Calculated properties

Crystal & Symmetry & Case & Method & Phonon thermal conductivity κ_ph in the direction where it is highest, from the Boltzmann equation with r2SCAN+U at 300 K [W/mK] & κ_l,avg (300 K, isotopically pure, BTE, r²SCAN+U) [W/mK] & Relative weight of four-phonon processes in the scattering of heat-conducting phonons at 300 K (r2SCAN+U Boltzmann transport) [%] & Thermal-conductivity-weighted median phonon mean free path Λ_50 at 300 K (Boltzmann transport, r2SCAN with Hubbard U) [nm] \\
\hline
Na2NiO3 & C2/m & temperature: 300 & r2SCAN+U & 12.33 & 9.62 & 18 & 22.3 \\